At the r²SCAN level, GaZnCuIr in I-4m2, No. 119 (biaxially strained by +1.2% in the (001) plane) shows an a of 3.867 Å, a lattice parameter c of 7.180 Å, a calculated density of 12.09 g/cm3, an average distance from each atom to its closest neighbor of 2.638 Å, a smallest first-neighbour distance of zinc of 2.638 Å and a longest Zn–X distance (X = first-shell neighbor) of 2.734 Å.

According to HISS, S replacing F (SF) in cubic TiRb2F6 in Fm-3m, No. 225 (1 in every 24 substituted) has a theoretical E_gap (HOMO-LUMO) of 3.171 eV and a net μ_spin per cell of 1 Bohr magnetons.

At the HSE06 level, ScGaO3 in P63/mmc shows a theoretical minimum direct band gap of 4.82 eV and a theoretical E_g (with SOC) of 4.71 eV.

According to r²SCAN, Zr2SeS2 in C2/m, No. 12 has a lightness in the CIE L*a*b* color space of 58, a redness (a*) of 15, a colour coordinate b* of 7 and a C* (CIELAB color) of 16.

According to r²SCAN + spin-orbit coupling, Al2TlRbBr8 in R-3, No. 148 has a valence-band spin splitting Δ_v of 0.00 meV, a k-linear spin-splitting coefficient of the valence band of 0.00 eV Å, a conduction band spin-splitting energy of 0.00 meV and a SOC-induced spin-splitting parameter α (conduction band) of 0.00 eV Å.

At the r²SCAN level, NbVPd2 in P4/mmm shows a ρλ product along the least favorable axis of 8.91 ×10⁻¹⁶ Ω m².

According to HISS, YTlSSe in P63mc has a theoretical min. direct gap of 3.317 eV and a direction-averaged hole mass m_h (harmonic mean) of 0.309 m_0.

At the r²SCAN+rVV10 level, MgPmRbBr6 in P-31c, No. 163 shows a V_zz at the Rb nucleus of -0.86 ×10²¹ V/m², a (V_xx − V_yy)/V_zz at the Rb site of 0.00, an abs(C_Q) for Rb of 2.76 MHz, a highest nuclear quadrupole resonance frequency of rubidium of 1.38 MHz, a V_zz at the Mg nucleus of -0.173 ×10²¹ V/m² and a (V_xx − V_yy)/V_zz at the Mg site of 0.00.

At the r²SCAN level, PbCa3H2 in Cmcm, No. 63 (T = 600 K) shows a 3rd-order/2nd-order force ratio in percent for thermal displacements with classical statistics of 28, a four-phonon scattering as a percentage of all scattering of heat-carrying phonons of 17 and a percentage contribution of tunneling to thermal conductivity of 19.

According to r²SCAN+rVV10, B2O3 in Cc, No. 9 has a net magnetic moment μ of 0.00 μB/atom.

At the r²SCAN level, RbTa(PO4)2 in C2/m shows a wavenumber of the most intense Raman band of 338 cm⁻¹, a percent area of the most intense Raman band of 26, a Raman scattering efficiency of the most intense mode of 95 ×10⁻⁹ per cm per sr, a total Raman scattering efficiency S of 370 ×10⁻⁹ per cm per sr and an average electronic dielectric constant of 2.79.

According to r²SCAN+U, the (100) surface of Ba2FeO3F in P4/nmm (ending in Ba2FeO3F over Ba2FeO3F) has a magnetic moment within the atomic spheres of the uppermost Fe atoms of 3.68 Bohr magnetons.

According to r²SCAN+rVV10, Al2O3-SiO2-ZrO2 glass (molar ratio 33.3:50.7:16) (remark: a learned potential made the glass; this method failed its lab check; its conductivities tend to be low) has an Allen–Feldman (AF) thermal conductivity at room temperature of 0.978 W/m-K and an α(300 K) of 0.468 mm²/s.

At the r²SCAN shifted to the HSE06 gap level, AmClF2 in Cmcm, No. 63 shows a refractive index for 589 nm light polarised parallel to the a-axis of 1.78, a n (E ∥ b, λ = 589 nm) of 1.83 and an index of refraction for c-polarized light (589 nm) of 1.73.

According to r²SCAN, an As vacancy complexed with Te replacing As (VAs–TeAs) in AlAs (remark: Te_As–v_As can rearrange into a lower defect) has a metastable charge-state transition level (2+/+) referenced to the VBM of 0.73 eV and a metastable charge-state transition level (+/0) referenced to the VBM of 0.73 eV.

According to r²SCAN, PtLaBN in P4/nmm, No. 129 has a La 5d projected DOS at the Fermi level (states/eV per La atom) of 0.42, a La 4f projected DOS at the Fermi level (states/eV per La atom) of 0.093, a Pt 5d projected DOS at the Fermi level (states/eV per Pt atom) of 0.18, a B 2p projected DOS at the Fermi level (states/eV per B atom) of 0.20 and a N 2p projected DOS at the Fermi level (states/eV per N atom) of 0.11.

At the r²SCAN+rVV10 level, C11H7ClN4O in P-1 shows a density of states effective mass for electrons of 8.8 m_0, an effective conduction band density of states (300 K) of 6.6e+20 cm^-3, an energy offset of the second conduction band from the first of 0.00 eV, a m_h* of 4.3 m_0, a hole density-of-states effective mass of 5.9 m_0 and an effective density of states at the valence band edge at room temperature of 3.6e+20 cm^-3.

According to r²SCAN, the (010) surface of Ti4GaB6 in Cmmm has a γ_surf of 1.68 J m⁻².

At the r²SCAN level, the (001) RhScSi surface in Pnma, No. 62 (terminated by Sc over Si) shows a Sc surface-atom displacement along the outward normal, referenced to the slab center of -0.20 Å.

At the r²SCAN + spin-orbit coupling level, MnFr2Cl4 in I4/mmm, No. 139 shows a magnetic anisotropy constant K of 0.023 MJ/m³ and a magnetocrystalline anisotropy energy of 0.032 meV per magnetic atom.

At the r²SCAN level, MoN in P63/mmc (-1.5% biaxial strain in the (11-20) plane) shows a DOS within ~0.2 eV of E_F of 0.352 states/eV per atom and an average in-plane stress (tensile positive) of -12.08 GPa.

At the r²SCAN+rVV10 level, TaS2 in C2/m, No. 12 shows a theoretical E_g (with SOC) of 0.00 eV.

At the r²SCAN level, InAg3Li in R-3m, No. 166 shows a theoretical band gap of 0.00 eV.

At the r²SCAN level, Pt4PdNi3Ge8 in Cm shows a DOS within ~0.4 eV of E_F of 0.282 states/eV per atom.

At the SOGGA11-X level, Pb3Sn3S2Se4 in P-3m1 shows a theoretical band gap of 1.46 eV.

At the HSE06 level, monoclinic MoY2O6 shows a theoretical band gap of 3.43 eV.

At the MS-B86bl level, In8Co in P-62m, No. 189 (remark: doubtful: it includes the strain energy of another functional's geometry) shows a ΔE_f of 0.05 eV per atom.

According to r²SCAN, ordered Sn0.2Ge0.8Se in C2/m, No. 12 has an occupation n_4p per Se atom of 4.4 and a selenium 4p band centre (filled states only, Fermi level at zero) of -3.81 eV.

According to r²SCAN+rVV10, SrLaCu2Sb2 in P-3m1 has a small-sphere absorption in water over the 400–700 nm range of 14 μm²/μm³ and a small-sphere absorption in water over the 700–1350 nm range of 2.6 μm²/μm³.

According to HSE06 + spin-orbit coupling, electrons in La2ZnO4 in C2/m has a 300 K Seebeck coefficient when doped to 1e+18 carriers per cubic centimeter of -413 μV K⁻¹, a 300 K Seebeck coefficient when doped to 1e+19 carriers per cubic centimeter of -222 μV K⁻¹ and a 300 K Seebeck coefficient when doped to 1e+20 carriers per cubic centimeter of -74 μV K⁻¹.

According to r²SCAN, ordered PdSn0.5Ge0.5 in Pmc2_1, No. 26 has a ΔE_f of -0.43 eV per atom.

According to HSE06 + spin-orbit coupling, electrons in Sn2OF5 in C2/m has a 600 K Seebeck coefficient when doped to 1e+18 carriers per cubic centimeter of -492 μV K⁻¹, a 600 K Seebeck coefficient when doped to 1e+19 carriers per cubic centimeter of -297 μV K⁻¹ and a 600 K Seebeck coefficient when doped to 1e+20 carriers per cubic centimeter of -124 μV K⁻¹.